Computed values

rutile SnO2 [P42/mnm]; CHGNet 0.3.0 (machine-learned potential); cell volume V (6 atoms): 75.56 Å³
HgMg4Te5 [No. 82]; SevenNet-0 (machine-learned potential); cell volume V: 700.2 Å³; number of formula units Z: 2
B3C3Y [No. 51]; r²SCAN; cell volume V: 149.2 Å³; number of formula units Z: 2
AgF2Li [No. 122]; PBEsol; cell volume V: 198.8 Å³; number of formula units Z: 4; volume per atom: 12.43 Å³
N2OSiSn [No. 9]; SevenNet-0+D3(BJ) (machine-learned potential); cell volume V: 302.3 Å³; number of formula units Z: 4; volume per atom: 15.12 Å³
In6Mg5 [No. 12]; r²SCAN; cell volume V (Z = 2): 524.7 Å³
Mo5Ti [No. 12]; EAM (force field); cell volume V (12 atoms): 190.9 Å³
Al2GaP3 [No. 186]; PBEsol; cell volume V (Z = 2): 244.2 Å³
Tl3TaSe4 (thallium tantalum selenide) [No. 217]; r2SCAN+rVV10; cell volume V (Z = 2): 488.0 Å³
AuPt [No. 187]; N12; cell volume V (2 atoms): 40.22 Å³
BaCa2MgO8SiSn [No. 143]; rigid-ion Morse (force field); cell volume V (Z = 1): 192.9 Å³
Cr2Rh9Zn [P4/mmm]; r²SCAN; cell volume V (12 atoms): 162.8 Å³; volume per atom: 13.57 Å³
HfV5Cr2 [I4/mmm]; SevenNet-l3i5 (machine-learned potential); cell volume V (16 atoms): 223.6 Å³
Ca3Mg4 [No. 176]; MEAM (force field); cell volume V: 417.1 Å³; number of formula units Z: 2
AlPt2Th [No. 63]; PBEsol; cell volume V: 315.8 Å³; number of formula units Z: 4
AuPt3Y2 [No. 99]; r²SCAN; cell volume V (Z = 1): 118.1 Å³; volume per atom: 19.68 Å³
Nb2O5 (niobium pentoxide) [No. 139]; PBE (remark: doubtful); cell volume V: 268.0 Å³; number of atoms in the cell: 14; volume per atom: 19.14 Å³
LaTaO4 (lanthanum tantalate) [No. 88]; r²SCAN; cell volume V (Z = 4): 339.2 Å³; volume per atom: 14.13 Å³
β-manganese dioxide; SevenNet-0 (machine-learned potential); cell volume V (6 atoms): 58.46 Å³; volume per atom: 9.743 Å³
OsTa2 [No. 139]; PBE; cell volume V (6 atoms): 101.1 Å³
FrCuUS3 [Cmcm]; r2SCAN+rVV10; cell volume V (Z = 4): 643.0 Å³; volume per atom: 26.79 Å³
Ba2HgS5 [No. 62]; vdW-DF3-opt2; cell volume V: 866.6 Å³; number of atoms in the cell: 32; volume per atom: 27.08 Å³
Ti2Pd3Pt3 [P63/mmc]; r²SCAN; cell volume V (Z = 2): 238.4 Å³
PtTe4V [No. 10]; PET-OMat-S (machine-learned potential); cell volume V (Z = 1): 160.7 Å³; volume per atom: 26.79 Å³